Simulation summary

r²SCAN run on orthorhombic lanthanum rhodium phosphide La₅Rh₄P [#71] finished: magnetic moment = 0.00 μB/formula unit
r²SCAN+rVV10 run on CuGa15Bi8P8 [C2] finished: total spin moment per formula unit = 0.00 μB
HSEsol run on cubic copper beryllium phosphide CuBeP [#216] finished: total magnetic moment = 0.00 μB/formula unit
r²SCAN run on hexagonal thorium cobalt silicide Th₂CoSi₃ [#191] (remark: the magnetic order is undecided) finished: magnetic moment = 0.00 μB per formula unit
r²SCAN run on anatase-type ZrO₂ finished: magnetic moment = 0.00 μB/formula unit
r²SCAN run on rhombohedral manganese iron oxide MnFeO₃ [#146] finished: net moment = 1.0 μB/formula unit
r²SCAN run on orthorhombic Zr₃₆Ni₁₁N₁₂Po [#25] finished: magnetic moment = 0.00 μB/formula unit
r²SCAN+rVV10 run on monoclinic strontium tantalum nitride Sr₂TaN₃ [#15] finished: total spin moment per formula unit = 0.00 μB
r²SCAN run on tetragonal manganese iron copper arsenide Mn₄Fe₃CuAs₄ [#111] finished: magnetic moment = 8.06 μB/formula unit
r²SCAN run on cubic holmium palladium antimonide Ho₃Pd₈Sb₄ [#221] (remark: 4f moments left out) finished: magnetic moment = 0.00 μB per formula unit
optPBE-vdW run on triclinic lithium iron chloride LiFeCl₆ [#2] finished: net magnetic moment = 0.00 μB per formula unit
PBE run on Ba2Bi2O2Se3 [C2/m] finished: total magnetic moment = 0.00 μB/formula unit
r²SCAN run on K4MgCl6 [R-3c] finished: net magnetic moment = 0.00 μB/formula unit
r²SCAN run on monoclinic YB₃O₆ [#5] finished: total magnetic moment per formula unit = 0.00 μB
r²SCAN run on triclinic TlZn₂₆S₂₆F [#1] finished: magnetic moment = 0.00 μB/formula unit
r²SCAN run on Cu2Ga [R3m] finished: magnetic moment = 0.00 μB/formula unit